Simulation summary

When Cs2WF6 (#12) is calculated with PBE, the net spin moment is 0.00 μ_B/atom.

When CrO3 (#40) is calculated with r2SCAN+U, the ρ is 2.82 g/cm3 and the energy above the convex hull of competing phases is 64 meV per atom. When it is measured, the density is 2.8 g/cm³.